Calculated properties

Compound & Symmetry & Method & net magnetic moment μ [μB per atom] \\
\hline
Fe3Zn4 & P63/m & r2SCAN & 0.00 \\